DFT results

tetragonal FeAsO4 (iron(III) arsenate) (No. 88) (pressurized to 6 GPa) was studied in PBEsol+DMFT, where its largest persistent d-electron local moment in the paramagnet equals 4.742 μB and its largest instantaneous d-shell moment m_inst equals 4.766 μB.

Within r2SCAN+rVV10, WN(10-10) (P-6m2)/IrGe(001) (Pnma) is found to have a work per unit area to separate the interface into two free surfaces of 1.49 J m⁻², a smallest cross-interface atomic separation of 1.93 angstrom and a Φ(film) − Φ(substrate) of 0.50 eV.

Within DFT-r2SCAN, tetragonal Al4GaIr3La2 (No. 115) is found to have an absorption cross section per particle volume (C_abs/V) for a small sphere immersed in water, 400 to 700 nm of 16 μm²/μm³ and an absorption cross section per particle volume (C_abs/V) for a small sphere immersed in water, 700 to 1350 nm of 5.7 μm²/μm³.

tetragonal Ru2Si2U (No. 139) was studied in DFT-r2SCAN (remark: not the ground state), where its DOS near EF (about ±0.2 eV) equals 0.520 states/eV per atom, its spin polarization near the Fermi level equals 13.05 % and its largest local spin magnetic moment μ_spin equals 2.257 μB. Measurements on Ru2Si2U (I4/mmm) find an ordered moment of 0.03 μB (CeCu2Si2 type, for U).

Within r2SCAN+SOC, orthorhombic CdSb2Yb2 (No. 36) (remark: The undoped crystal's own electrons and holes change the coefficient by 10 μV/K or more up to 10²¹ per cm³ at 300 K, up to 10²¹ at 600 K and up to 10²¹ at 900 K, and the second set's often at heavier doping and lower temperature too. Those values, of which some even have their sign reversed, hang on the overlap, and on giving electrons and holes the same relaxation time. r2SCAN can close a real gap. HSE06 gives these bands no gap; The holes are so heavy that they may hop rather than move in bands, which the calculation assumes) is found to have an intrinsic carrier concentration at room temperature of 4.7e+20 cm⁻³, an intrinsic carrier concentration at 600 K of 9.8e+20 cm⁻³ and an intrinsic carrier concentration at 900 K of 1.7e+21 cm⁻³.

Within DFT-r2SCAN, ZnCrSnSe4 (Imma) is found to have a resistivity × MFP, worst axis of 34.2 ×10⁻¹⁶ Ω m² and a spin polarization P of the electric current of 6 %.

Within DFT-HSE06, a vacancy–vacancy defect pair (v_O–v_Ga) in monoclinic InGaZnO4 (indium gallium zinc oxide) (No. 10) (ordered alloy) (remark: shallow levels aren't counted) is found to have a min. stable charge state of -1 e.

monoclinic Ca2CrO6Ta (No. 11) was studied in r2SCAN+U shifted to the HSE06 gap, where its refractive index for 589 nm light polarised parallel to the b-axis equals 2.11, its index of refraction at 589 nm along a principal axis tilted 28° from a equals 2.15 and its refractive index at 589 nm at 28° to the c axis equals 2.16.